According to AM05, Rb$_2$PdF$_2$Cl$_2$ (No. 25) (remark: doubtful: it includes the strain energy of another functional's geometry) has a formation energy per atom of -1.7 eV/atom.

At the r2SCAN level, a nearest-neighbor Al$_{Hf}$–Y$_{Hf}$ pair in hafnium zirconate (HfZrO$_4$) (No. 7) (an ordered alloy) (remark: the host may rearrange around Al_Hf–Y_Hf(0)) shows a metastable (0/1-) thermodynamic transition level above the valence band edge of 0.65 eV.

According to r2SCAN, La$_7$In (No. 225) (+4.5% uniaxial strain along [110]) has an average volume per atom of 35 A^3/atom.

At the r2SCAN level, Sc$_3$Ru$_2$PdGa$_3$ (No. 189) shows a ρλ product along the least favorable axis of 22.1 ×10⁻¹⁶ Ω m².

At the HSE06 with spin-orbit coupling where it matters, averaged at 300 K level, CsK$_2$As (No. 225) shows an average hole effective mass (HSE06) of 1.08 m_0.

At the r2SCAN level, La$_5$Mg$_3$ (No. 123) shows a L* (CIELAB colour) of 84, a CIELAB a* of -1, a b* (CIELAB color) of 3 and a chroma C* of 3.

At the r²SCAN's bands fitted to HSE06's (with spin-orbit coupling) level, BaGe$_2$As$_2$ (No. 105) (temperature: 900, bands: hse06, carriers: holes, doping: 19) shows a bandgap of the input band structure (HSE06 with SOC) of 0.70 eV.

At the r2SCAN level, IrPt$_3$Sn$_4$ (No. 10) shows a reflectivity (450 nm) of 51 %, a reflectivity (550 nm) of 53 %, a reflectivity (633 nm) of 57 % and a reflectivity (650 nm) of 57 %.

According to r²SCAN+D4, C$_{11}$H$_{24}$Cl$_6$Ga$_2$Te$_2$ (No. 2) (at 1 GPa) has a calculated smallest direct gap of 4.276 eV.

According to revM06, KNaBeGeCl$_6$ (No. 146) has a calculated band gap E$_g$ of 6.8 eV.

At the r²SCAN+U level, CaNpTiO$_6$ (No. 163) shows an E_above_hull of 38 meV per atom and a crystallographic density D$_x$ of 5.71 g/cm3.

At the r2SCAN level, Ca$_3$Ta$_4$O$_{12}$F$_2$ (No. 166) shows a mean Bader charge on calcium atoms of 1.68 e, a mean Bader charge on tantalum atoms of 3.07 e, a mean Bader charge on oxygen atoms of -1.31 e and a mean Bader charge on fluorine atoms of -0.83 e.